Simulation summary

Task: estimate the r2SCAN+U result for LiCrGeO4 in Imma.
Answer: size of the Cr NMR quadrupolar coupling C_Q 8.99 MHz, highest Cr NQR frequency 4.79 MHz, EFG tensor eigenvalue V_zz for Ge -5.39 ×10²¹ V/m², EFG asymmetry parameter η at the Ge site 0.63, size of the Ge NMR quadrupolar coupling C_Q 25.5 MHz and highest Ge NQR frequency 4.12 MHz

Task: estimate the DFT (r2SCAN) result for Ba3CaTiWO9 in P63mc.
Answer: size of the Ti NMR quadrupolar coupling C_Q 20.3 MHz, highest Ti NQR frequency 4.35 MHz, EFG tensor eigenvalue V_zz for W 2.11 ×10²¹ V/m² and EFG asymmetry parameter η at the W site 0.00

Task: estimate the r2SCAN+U result for Cs2CeCo2O6 in R-3m.
Answer: size of the Co NMR quadrupolar coupling C_Q 91.8 MHz, highest Co NQR frequency 19.7 MHz, EFG tensor eigenvalue V_zz for O 2.54 ×10²¹ V/m², EFG asymmetry parameter η at the O site 0.94, size of the O NMR quadrupolar coupling C_Q 1.57 MHz and highest O NQR frequency 0.420 MHz

Task: estimate the DFT (r2SCAN) result for Na2NiIO6 in C2/m, #12.
Answer: size of the Ni NMR quadrupolar coupling C_Q 11.7 MHz, highest Ni NQR frequency 5.85 MHz, EFG tensor eigenvalue V_zz for I 0.74 ×10²¹ V/m², EFG asymmetry parameter η at the I site 0.44, size of the I NMR quadrupolar coupling C_Q 12.4 MHz and highest I NQR frequency 3.59 MHz